DFT results

According to MACE-MPA-0 (machine-learned potential), Sc₂InAl₂N₅ [Imm2] has a unit cell volume of 212.9 Å³, a number of atoms in the cell of 20 and a volume per atom of 10.65 Å³.

According to r²SCAN+SOC, Sc₂Zr₂Se₃S₃ [Pm] has a unit cell volume (10 atoms) of 231.6 Å³.

At the DFT (PBE) level, TaAl2 [Cmmm] shows a unit cell volume (12 atoms) of 194.4 Å³.

According to EAM (force field), Ag₂Cu₃ [I4/mmm] has a unit cell volume (Z = 2) of 143.8 Å³ and a volume per atom of 14.38 Å³.

At the r2SCAN meta-GGA level, Sr₃Al₂TiO₉ [P-3m1] shows a unit cell volume of 169.3 Å³ and a number of atoms in the cell of 15.

At the EAM (force field) level, hexagonal close-packed aluminum shows a unit cell volume of 34.03 Å³ and a number of atoms in the cell of 2.

At the HSE12 level, TiMo₂Al₂ [P4/mbm] shows a unit cell volume of 151.9 Å³ and a number of atoms in the cell of 10.

At the r2SCAN meta-GGA level, Eu₃Ge₅ [Cmcm] shows a unit cell volume (32 atoms) of 745.3 Å³ and a volume per atom of 23.29 Å³.

At the r²SCAN+D3(BJ) level, Bi2Sb2S2TeSe3 [Cm] shows a unit cell volume of 564.3 Å³ and a number of formula units Z of 2.

At the DFT (PBEsol) level, AlBiO₄ [P3₂21] shows a unit cell volume (Z = 3) of 275.9 Å³.

At the r2SCAN meta-GGA level, TiAuNiAl [F-43m] shows a unit cell volume (16 atoms) of 233.1 Å³.

According to PET-MAD-S 1.6 (machine-learned potential), WCrO₆ [Pmma] (remark: doubtful: it relaxed to a cell whose proportions differ from the given one's by over 8%) has a unit cell volume of 232.2 Å³ and a number of atoms in the cell of 16.

According to r2SCAN meta-GGA, Rb₂TeBr₂Cl₂I₂ [C2/m] has a unit cell volume (Z = 2) of 675.7 Å³.

At the r2SCAN meta-GGA level, CaScO2Cl [C2/m] shows a unit cell volume (20 atoms) of 346.4 Å³.

According to r2SCAN meta-GGA, Eu2Co2SiN [Immm] has a unit cell volume of 209.4 Å³, a number of formula units Z of 2 and a volume per atom of 17.45 Å³.

According to r2SCAN meta-GGA, Fr4Na4Te3Se [I4mm] has a unit cell volume of 964.8 Å³, a number of atoms in the cell of 24 and a volume per atom of 40.20 Å³.

At the GAM level, magnesium dichloride [Fm-3m] shows a unit cell volume of 262.6 Å³ and a number of atoms in the cell of 12.

At the DFT (PBEsol) level, Hf3N4 [C2/m] shows a unit cell volume (14 atoms) of 181.9 Å³.

At the r²SCAN+D4 level, (HS₂O₇)(N₂S₃) [P-1] shows a unit cell volume (Z = 2) of 433.5 Å³.

At the DFT (PBE) level, SrC₂N₂S₂ [C2/c] shows a unit cell volume (28 atoms) of 558.1 Å³.

At the r²SCAN+rVV10 level, Ni₃Zn [Pm-3m] shows a unit cell volume (Z = 1) of 43.79 Å³ and a volume per atom of 10.95 Å³.

According to optB86b-vdW, Na₃MoO₄Cl [P4/nmm] has a unit cell volume (Z = 2) of 298.8 Å³.

At the r²SCAN+D3(BJ)-ATM level, Y₂In₂Se₅S [Cm] shows a unit cell volume (20 atoms) of 565.6 Å³.

According to AM05, CoSnSi [P2₁/m] has a unit cell volume (6 atoms) of 92.15 Å³.

At the HSE06 hybrid DFT level, LaMgAg₂In₂ [P-3m1] shows a unit cell volume of 144.6 Å³ and a number of atoms in the cell of 6.

According to DFT (PBEsol), Pb₃HfTi₂O₉ [Cmmm] has a unit cell volume of 381.0 Å³ and a number of atoms in the cell of 30.

According to HSE06+D3, ScGeSe₃ [Cmc2₁] has a unit cell volume of 452.6 Å³ and a number of formula units Z of 4.

According to r2SCAN meta-GGA, HgIn₂PbCl₄ [C2/m] has a unit cell volume of 481.1 Å³ and a number of formula units Z of 2.

At the HSE06 hybrid DFT level, SrYO₄ [Cm] shows a unit cell volume (Z = 2) of 182.2 Å³.

At the r²SCAN+D4 level, Au3Bi5Sb [P31m] shows a unit cell volume of 248.0 Å³ and a number of formula units Z of 1.

At the r2SCAN meta-GGA level, LaMn₂Be₂ [I4/mmm] shows a unit cell volume of 172.5 Å³, a number of atoms in the cell of 10 and a volume per atom of 17.25 Å³.

According to DFT (PBEsol), La3RhAl3Ge2 [P-62m] has a unit cell volume (9 atoms) of 195.8 Å³.